Calculated properties

Formula  Symmetry  Theory  Result
InGeO<sub>3</sub>  P-31m  a learned potential, harmonic, on a structure that the potential relaxed and DFT didn't  lowest optical phonon at Γ (negative if imaginary) by a learned potential 130 cm⁻¹; highest phonon at Γ without the LO shift by a learned potential 770 cm⁻¹; lowest phonon among the waves that double the cell (negative if imaginary) by a learned potential 32 cm⁻¹; most imaginary phonon (negative, or 0 if there is none) by a learned potential 0 cm⁻¹; top of the phonon spectrum by a learned potential 785 cm⁻¹; mean phonon frequency by a learned potential 398 cm⁻¹
Rb<sub>5</sub>ZnGeBr<sub>3</sub>  P2<sub>1</sub>/m  PET-MAD, harmonic, on a structure that the potential relaxed and DFT didn't  lowest optical phonon at Γ (negative if imaginary) by a learned potential 5 cm⁻¹; highest phonon at Γ without the LO shift by a learned potential 272 cm⁻¹; lowest phonon among the waves that double the cell (negative if imaginary) by a learned potential 3 cm⁻¹; most imaginary phonon (negative, or 0 if there is none) by a learned potential 0 cm⁻¹; top of the phonon spectrum by a learned potential 272 cm⁻¹; mean phonon frequency by a learned potential 78 cm⁻¹
TiTaBi2  C2/m  PET-MAD, harmonic, on a structure that the potential relaxed and DFT didn't  lowest optical phonon at Γ (negative if imaginary) by a learned potential 5 cm⁻¹; highest phonon at Γ without the LO shift by a learned potential 224 cm⁻¹; lowest phonon among the waves that double the cell (negative if imaginary) by a learned potential 3 cm⁻¹; most imaginary phonon (negative, or 0 if there is none) by a learned potential 0 cm⁻¹; top of the phonon spectrum by a learned potential 227 cm⁻¹; mean phonon frequency by a learned potential 115 cm⁻¹
MgHfAl  Cmcm  PET-MAD, harmonic, on a structure that the potential relaxed and DFT didn't  lowest optical phonon at Γ (negative if imaginary) by a learned potential 7 cm⁻¹; highest phonon at Γ without the LO shift by a learned potential 402 cm⁻¹; lowest phonon among the waves that double the cell (negative if imaginary) by a learned potential 2 cm⁻¹; most imaginary phonon (negative, or 0 if there is none) by a learned potential 0 cm⁻¹; top of the phonon spectrum by a learned potential 402 cm⁻¹; mean phonon frequency by a learned potential 191 cm⁻¹
TiV<sub>2</sub>O<sub>7</sub>  R-3  a learned potential, harmonic, on a structure that the potential relaxed and DFT didn't  lowest optical phonon at Γ (negative if imaginary) by a learned potential -68 cm⁻¹; highest phonon at Γ without the LO shift by a learned potential 1071 cm⁻¹; most imaginary phonon (negative, or 0 if there is none) by a learned potential -68 cm⁻¹; top of the phonon spectrum by a learned potential 1071 cm⁻¹
Al<sub>7</sub>Ge<sub>2</sub>Si<sub>5</sub>Se<sub>6</sub>  P3m1  a learned potential, harmonic, on a structure that the potential relaxed and DFT didn't  lowest optical phonon at Γ (negative if imaginary) by a learned potential 14 cm⁻¹; highest phonon at Γ without the LO shift by a learned potential 509 cm⁻¹; lowest phonon among the waves that double the cell (negative if imaginary) by a learned potential 8 cm⁻¹; most imaginary phonon (negative, or 0 if there is none) by a learned potential -89 cm⁻¹; top of the phonon spectrum by a learned potential 509 cm⁻¹